{"formula": "sodium aluminum phosphide (Na3AlP2)", "sg": "Ibam", "xc": "time-dependent r2SCAN", "position of the main maximum of −Im(1/ε) in TD-DFT [eV]": 13.4}
{"formula": "zirconium niobium carbide (Zr3NbC4)", "sg": "R-3m", "xc": "time-dependent r2SCAN", "position of the main maximum of −Im(1/ε) in TD-DFT [eV]": 21.8}
{"formula": "HfNbC2", "sg": "R-3m", "xc": "time-dependent r2SCAN", "position of the main maximum of −Im(1/ε) in TD-DFT [eV]": 23.4}